DFT results

Compound; Space group; Method; Result
Cs₂Hg₂UCl₆; C2/m, No. 12; hybrid DFT (HSE06); calculated least direct gap 3.01 eV
TlAgPuBr6; P-31c; r²SCAN+U; "calculated least direct gap 0.40 eV; calculated band gap with spin-orbit coupling 0.58 eV"
RbInThBr₆; P-31c, No. 163; r²SCAN+rVV10; "calculated least direct gap 3.42 eV; calculated band gap with spin-orbit coupling 3.31 eV"
CuSbAsO₆; C2/c, No. 15; DFT (r2SCAN); "calculated least direct gap 1.23 eV; calculated band gap with spin-orbit coupling 1.17 eV"
ZnCrO₄; Cmcm, No. 63; hybrid DFT (HSE06); calculated least direct gap 3.38 eV
ZnSnAsP; I2₁2₁2₁, No. 24; hybrid DFT (HSE06); "calculated least direct gap 1.14 eV; calculated band gap with spin-orbit coupling 1.07 eV; calculated least direct gap with spin-orbit coupling 1.07 eV"
NaCa2PuTe4; P2/m; r²SCAN+rVV10; "calculated least direct gap 0.68 eV; calculated band gap with spin-orbit coupling 0.62 eV"
CsNiVBr₆; C2, No. 5; hybrid DFT (HSE06); calculated least direct gap 2.62 eV
HgZnSeS; R3m, No. 160; hybrid DFT (HSE06); "calculated least direct gap 0.74 eV; calculated band gap with spin-orbit coupling 0.61 eV"
Cs2YbF5; C2/m; DFT (r2SCAN); "calculated least direct gap 1.14 eV; calculated band gap with spin-orbit coupling 0.87 eV"
pyrochlore Sn₂Ta₂O₇; -; vdW-DF3-opt2; calculated least direct gap 1.65 eV
Ba₄IrO₇; P-1, No. 2; DFT (r2SCAN); calculated least direct gap 1.08 eV